Compound & Space group & Method & Logarithmic derivative of the magnetic moment with respect to volume & B [GPa] \\
\hline
Cu2Cr3NbS8 & P2221 & r2SCAN & 0.47 & 92.5 \\